crystal & symmetry & method & volume of the unit cell [Å³] & number of formula units Z & volume per atom [Å³] \\
\hline
Sc$_{2}$Te$_{2}$S & C2/c & r2SCAN+rVV10 & 1060 & 8 & 26.51 \\